Computed values

Mn₂Cl₅ (Cc) / r2SCAN+U+rVV10 / net magnetic moment: 0.00 μB per atom
BiSb(PO4)2 (Pm) / HSE06 / calculated least direct gap: 5.50 eV